Crystal, Symmetry, System, Method, Remark, Result, experiment
Zr2Tc, "Cmcm, no. 63", -, DFT (r2SCAN), -, density 7.91 g/cm³; energy above competing phases -6 meV/atom; cohesive energy 6.18 eV/atom; states at Fermi level 0.67 per eV per atom, -
BiRhS2, P3m1, -, r²SCAN+rVV10, -, resistivity times mean free path along worst axis 248 ×10⁻¹⁶ Ω m², -
TaCo6Ga5, "Cmmm, no. 65", -, DFT (r2SCAN), -, resistivity times mean free path along worst axis 56.8 ×10⁻¹⁶ Ω m², -
Mn3Co2Ge5, "Cmmm, no. 65", -, DFT (r2SCAN), -, formation energy -0.08 eV per atom, -
ordered Sr0.5Ca0.5Te0.5Se0.5, "R3m, no. 160", -, r²SCAN+rVV10, -, "rms displacement at 298 K (Sr, c) 0.102 Å; rms displacement at 298 K (Sr, perpendicular to c) 0.100 Å; rms displacement at 298 K (Ca, c) 0.103 Å; rms displacement at 298 K (Ca, perpendicular to c) 0.106 Å; rms displacement at 298 K (Te, c) 0.096 Å; rms displacement at 298 K (Te, perpendicular to c) 0.098 Å", -
ordered Cd0.5Zn0.5GeP2, "I-4, no. 82", hydrogen interstitial (H_i), "the study of a defect (r²SCAN, against HSE06's band edges)", -, "defect's formation energy in mid-gap, under the growth that favours it 1.60 eV", -
ordered In1.5Ga0.5O3, "R-3, no. 148", "substitutional silicon on the gallium site (SiGa) (site 1 of 2), on 1 of 4 sublattice sites", DFT (r2SCAN), doubtful, substitution energy -1.23 eV, -
ZnPdPt2O6, Cmmm, "(010) surface, ending in half a plane of ZnPd over 2 O", DFT (r2SCAN), -, surface energy 1.81 J/m², -
BaMnGe, "P4/nmm, no. 129", pressurized to 2 GPa, DFT (PBEsol), -, change in volume -7.267 %, -
V3Cr3Ga2, R32, -, DFT (r2SCAN), -, Curie temperature 1630 K; mean field temperature 2460 K; Curie Weiss temperature -3080 K; magnon bandwidth 737 meV, -
eta2-CuAl, C2/m, (31-3) surface, r²SCAN+rVV10, -, work function 4.71 eV, -
Er2O2S (erbium oxysulfide), "P-3m1, no. 164", p-type carriers, hybrid DFT (HSE06), -, Seebeck coefficient at 900 K (doping 1e+18 per cm³) 725 μV/K; Seebeck coefficient at 900 K (doping 1e+19 per cm³) 527 μV/K; Seebeck coefficient at 900 K (doping 1e+20 per cm³) 329 μV/K; Seebeck coefficient at 900 K (doping 1e+21 per cm³) 137 μV/K, -
BiAlSe3, "Ama2, no. 40", -, hybrid DFT (HSE06), -, calculated band gap 2.24 eV, -
NaCaVCl6, "P-31c, no. 163", -, r²SCAN+U+rVV10, -, hole mass (in the ab plane) 6.7 m_e; hole mass (along c) 26 m_e, -
PtSe2 on PtTeSe, -, -, r²SCAN+rVV10 with HSE06 band edges, this method failed a lab check: barrier for holes, hole barrier from the lower sheet into the upper 0.276 eV, -
Fe4Ir2GaSi, "P-4m2, no. 115", -, DFT (r2SCAN), -, field gradient Vzz (Ga) -0.06 ×10²¹ V/m²; field gradient's asymmetry (Ga) 0.00; quadrupole coupling size (Ga) 0.252 MHz; highest NQR line (Ga) 0.126 MHz; field gradient Vzz (Si) 0.03 ×10²¹ V/m², -
CaZrB4, P6/mmm, -, DFT (r2SCAN), -, permittivity at 633 nm (ε1) 6.8; permittivity at 633 nm (ε2) 8.7, -
K2SrCeO4, "P2/m, no. 10", -, DFT (r2SCAN), -, energy above hull 0.0 meV/atom; cohesive energy 5.08 eV/atom; density 4.36 g/cm³, -
ordered Mg0.25Zn0.75Te, "I-42m, no. 121", conduction electrons, r²SCAN+SOC, -, Seebeck coefficient at 300 K (doping 1e+18 per cm³) -248 μV/K; Seebeck coefficient at 300 K (doping 1e+19 per cm³) -93 μV/K; Seebeck coefficient at 300 K (doping 1e+20 per cm³) -57 μV/K, -
TiTaNiSi5, "P4/mmm, no. 123", -, SevenNet-0 (machine-learned potential), -, lowest optical phonon at the zone centre (negative if imaginary) -87.29 cm⁻¹, -
ThCu2In, "P6_3/mmc, no. 194", -, DFT (r2SCAN), -, nearest neighbours (Cu–Cu) 2.62 Å; nearest neighbours (Cu–In) 2.80 Å; nearest neighbours (Th–Cu) 2.97 Å, -
pyrite-type cobalt phosphosulfide, -, -, r²SCAN+rVV10, -, density 5.17 g/cm³; energy above competing phases 13 meV/atom; cohesive energy 4.50 eV/atom, "CoPS (pyrite-type derivative): density 5.08 g/cm³ (298 K, tetragonal, X-ray density)"
a-Zr2Al2O7, -, "zirconium-on-aluminum antisite defect (ZrAl), site average", hybrid DFT (HSE06), this method missed its lab check; a learned potential made the glass, vertical level above valence band (charge 0 to +1) 2.85 eV; vertical level below conduction band (charge 0 to +1) 2.38 eV, -
CmP3O9·3H2O, "P-6, no. 174", -, DFT (r2SCAN), -, electron density of states mass 27 m_e; effective density of conduction states at 300 K 3.5e+21 per cm³; distance to the next conduction band of its spin 0.00 eV; distance to the conduction bottom of the other spin 0.50 eV; hole mass 17 m_e; hole density of states mass 19 m_e, -
BaSr2MgSi2O8, P-3m1, "neutral O vacancy, site 2d at 1/3 2/3 1.0, O-rich", DFT (r2SCAN), -, unrelaxed formation energy 6.16 eV; change of net moment 0.0 μB, -
LuHfAu4, P4/mmm, -, "r²SCAN, with independent particles", -, film's extinction coefficient k at 248 nm 2.20; film's refractive index n at 248 nm 2.42, -
ZnIn2SnSb4, "I-42m, no. 121", p-type carriers, HSE06+SOC, -, Seebeck coefficient at 900 K (doping 1e+18 per cm³) -76 μV/K; Seebeck coefficient at 900 K (doping 1e+19 per cm³) 245 μV/K; Seebeck coefficient at 900 K (doping 1e+20 per cm³) 172 μV/K, -
GeMo2O8, "P2/c, no. 13", -, hybrid DFT (HSE06), -, formation energy -1.72 eV per atom, -
Ag3SbSe4, "I-42m, no. 121", -, HSE06+SOC, -, hole mass in the heaviest direction 0.73 m_e; hole density of states mass 1.0 m_e; effective density of valence states at 300 K 2.6e+19 per cm³, -
MoC (11-20) grown on CaMgC2O6 (10-11), -, -, r²SCAN+rVV10, this method failed a lab check: work of separation, work of separation 0.82 J/m², -
"HfO2 with a crystalline NbZrN2 metal gate, interfacial oxygen 4.5 nm⁻²", -, -, r²SCAN with HSE06 band edges, a learned potential made the glass; doubtful, hole barrier 3.281 eV, -
CdCo3Ge2, "P6/mmm, no. 191", -, DFT (LDA), -, formation energy -0.17 eV per atom, -